Simulation summary

hexagonal IrIn₆Ge₂ [P-62m] / DFT (r2SCAN) / Bader volume averaged over Ir sites 23.9 Å^3 / Bader volume averaged over In sites 21.1 Å^3 / Bader volume averaged over Ge sites 24.3 Å^3
triclinic BeInVF₆ [P1] / r2SCAN+U+rVV10 / Bader volume averaged over Be sites 1.3 Å^3 / Bader volume averaged over In sites 30.0 Å^3 / Bader volume averaged over V sites 8.0 Å^3 / Bader volume averaged over F sites 15.1 Å^3
monoclinic Cu₃GeO₂(PO₄)₂ [P2₁/m] / DFT (r2SCAN) / constant-volume specific heat (Cv, 298 K) 0.561 J/(g K)
monoclinic Bi₁₀Mo₃O₂₄ [C2], point defect Vac_O, 4c position, (x, y, z) = (0.11, 0.76, 0.42) / DD-RSH-CAM / ε(2+/+) − Ev 3.34 eV / Ec − ε(2+/+) 1.24 eV
tungsten diselenide (0001) [P6₃/mmc] covered by strontium orthotitanate (001) [I4/mmm] / r2SCAN+rVV10 with HSE06 band edges / valence band step from WSe₂ to Sr₂TiO₄ -0.262 eV / conduction band step from WSe₂ to Sr₂TiO₄ 1.86 eV
tetragonal LaRhNiP₂ [P4/nmm], (100) slab, 12.2-Å-thick slab / r2SCAN+rVV10 / surface formation energy 1.4 J/m²
Ba2SrTi2O7 [Cmmm] / DFT (PBEsol) / atomic volume 14 A^3/atom
K2Na2LiReO6 [C2/m] / DFT (r2SCAN) / EFG Vzz (K) 4.03 ×10²¹ V/m² / K-site field-gradient asymmetry parameter 0.10 / size of the K NMR quadrupolar coupling CQ 5.87 MHz / maximum potassium nuclear quadrupole resonance (NQR) frequency 2.94 MHz / EFG Vzz (Na) 1.24 ×10²¹ V/m² / Na-site field-gradient asymmetry parameter 0.86